Simulation summary

We ran GGA-PBEsol on MgScB4 (Pmmm) and found that its cell volume is 57.85 Å³, its number of formula units Z is 1 and its volume per atom is 9.641 Å³.
We ran r²SCAN on BeZnTe2 (I-42d, #122) and found that its volume of the unit cell (Z = 4) is 406.7 Å³ and its volume per atom is 25.42 Å³.
When Mg2NiAl (P6_3/mmc, #194) is calculated with MACE-MPA-0 (machine-learned potential), the volume of the unit cell is 134.0 Å³ and the number of formula units Z is 2.
We ran r²SCAN on ordered Pb2CdSe2.5Te0.5 (P-3m1, #164) and found that its unit cell volume is 336.6 Å³ and its number of atoms in the cell is 12.
When Fe2NiBe2Ga (P4/mmm, #123) is calculated with r²SCAN, the unit cell volume (6 atoms) is 62.46 Å³ and the volume per atom is 10.41 Å³.
When Sn3SSe5 (P3m1, #156) is calculated with rev-vdW-DF2, the cell volume V (Z = 1) is 231.7 Å³.
We ran GGA-PBE on rutile VO2 and found that its unit cell volume (6 atoms) is 59.64 Å³.
When Rb2HgPtBr6 (Fm-3m, #225) is calculated with r2SCAN+rVV10, the conventional cell volume (Z = 4) is 1265 Å³.
When SiO2 (C2/c, #15) is calculated with rigid-ion Morse (force field), the volume of the unit cell (Z = 8) is 318.5 Å³ and the volume per atom is 13.27 Å³.
When TaSiC2 (R3m) is calculated with MACE-MPA-0 (machine-learned potential), the cell volume V (hexagonal axes) is 148.2 Å³ and the number of formula units Z is 3.
We ran r²SCAN on HfIr2Cu (I4/mmm) and found that its unit-cell volume (8 atoms) is 120.7 Å³.
When MnSe (R-3m) is calculated with WC, the unit cell volume (hexagonal axes, 6 atoms) is 112.2 Å³.
When Li2PbGeSe2S2 (Fmm2, #42) is calculated with r²SCAN, the unit-cell volume (Z = 4) is 716.5 Å³.
We ran r²SCAN on Th2Ni3P4 (P-4m2, #115) and found that its cell volume V (9 atoms) is 146.2 Å³.
When IrNiGe (Pmn2_1, #31) is calculated with optB88-vdW, the unit cell volume (12 atoms) is 164.8 Å³.
When SrScIO6 (P312) is calculated with r²SCAN, the cell volume is 130.3 Å³ and the number of formula units Z is 1.
When Sc2SbTe (P-6m2, #187) is calculated with PET-MAD-S 1.6 (machine-learned potential), the unit cell volume is 103.7 Å³ and the number of atoms in the cell is 4.
When YScB4 (P6/mmm, #191) is calculated with r²SCAN, the cell volume V is 66.36 Å³, the number of formula units Z is 1 and the volume per atom is 11.06 Å³.
We ran PET-OMat-S (machine-learned potential) on Co2AlRu3Cu2 (I4mm, #107) and found that its cell volume V is 202.2 Å³, its number of formula units Z is 2 and its volume per atom is 12.63 Å³.
When HfPdPb (F-43m, #216) is calculated with GGA-PBEsol, the cell volume is 257.4 Å³ and the number of formula units Z is 4.
We ran MACE-MPA-0+D3(BJ) (machine-learned potential) on wurtzite CuI (P6_3mc, #186) and found that its volume of the unit cell is 106.5 Å³ and its number of atoms in the cell is 4.
When NbCr3C4 (Pm-3m, #221) is calculated with SCAN+rVV10 (remark: doubtful), the unit cell volume is 77.33 Å³ and the number of formula units Z is 1.
When Sn2SSe (Pmc21) is calculated with r2SCAN+rVV10, the conventional cell volume (8 atoms) is 207.9 Å³ and the volume per atom is 25.99 Å³.
We ran GGA-PBE on ordered W0.5Mo0.5 (Imma, #74) and found that its cell volume (8 atoms) is 127.6 Å³.